At the DFT (r2SCAN) level, TeSe5 (C2) (remark: signs depend on the cell's orientation) shows a second-harmonic coefficient (d22) of 261 pm/V, a second-harmonic coefficient (d16) of -240 pm/V, a second-harmonic coefficient (d14) of -21.6 pm/V and a second-harmonic coefficient (d23) of 7.25 pm/V. At the DFT (r2SCAN) level, CaIn$_{2}$ZrO$_{6}$ (R3) (remark: signs depend on the cell's orientation) shows a second-harmonic coefficient (d11) of 1.95 pm/V, a second-harmonic coefficient (d22) of 1.10 pm/V, a second-harmonic coefficient (d33) of -0.27 pm/V and a second-harmonic coefficient (d31) of 0.18 pm/V.